Calculated properties

formula; space group; functional; result
ordered Cd0.25Zn0.75Te; No. 215; DFT (PBEsol); cell volume (8 atoms) 235.4 Å³
trigonal Ga3Pu; -; DFT (r2SCAN); cell volume (hexagonal axes, 48 atoms) 931.7 Å³
Zr2C; P-3m1; DFT (r2SCAN); cell volume (3 atoms) 52.38 Å³
HfMn6Sn6; P6/mmm; DFT (r2SCAN); "cell volume 242.8 Å³; number of formula units Z 1"